r2SCAN gives VRh4Zn2Ge (P4/mmm) a vanadium 3d occupation number per atom of 3.7, an EF-referenced center of mass of the occupied V 3d partial DOS of -2.32 eV, a rhodium 4d occupation number per atom of 8.5, an EF-referenced center of mass of the occupied Rh 4d partial DOS of -3.12 eV, a zinc 3d occupation number per atom of 10 and an EF-referenced center of mass of the occupied Zn 3d partial DOS of -7.58 eV.
r2SCAN gives Li2KPS4 (I-42m) a potassium 3p occupation number per atom of 6.0, a barycentre of the filled part of the K 3p band referenced to the valence band edge Ev of -12.43 eV, a phosphorus 3p occupation number per atom of 2.8, a sulfur 3p occupation number per atom of 4.9 and a barycentre of the filled part of the S 3p band referenced to the valence band edge Ev of -1.87 eV.
r2SCAN+rVV10 predicts that Ca(ClO4)2·4H2O (P-1) has a hydrogen 1s occupation number per atom of 0.3, a barycentre of the filled part of the H 1s band referenced to the valence band edge Ev of -6.29 eV, a chlorine 3p occupation number per atom of 1.4, a barycentre of the filled part of the Cl 3p band referenced to the valence band edge Ev of -7.27 eV, an oxygen 2p occupation number per atom of 4.8 and a barycentre of the filled part of the O 2p band referenced to the valence band edge Ev of -2.86 eV.
r2SCAN predicts that Fe2CoIr5 (I4/mmm) has an iron 3d occupation number per atom of 6.5, an EF-referenced center of mass of the occupied Fe 3d partial DOS of -3.55 eV, a cobalt 3d occupation number per atom of 7.6, an EF-referenced center of mass of the occupied Co 3d partial DOS of -2.61 eV, an iridium 5d occupation number per atom of 8.0 and an EF-referenced center of mass of the occupied Ir 5d partial DOS of -3.51 eV.